Cu₁₀InLa in Pmmm, #47 was studied in DFT-r2SCAN, where its indium 5s occupation number per atom equals 1.4, its centroid of the occupied In 5s PDOS (EF = 0) equals -5.64 eV, its indium 5p occupation number per atom equals 2.6 and its centroid of the occupied In 5p PDOS (EF = 0) equals -3.47 eV.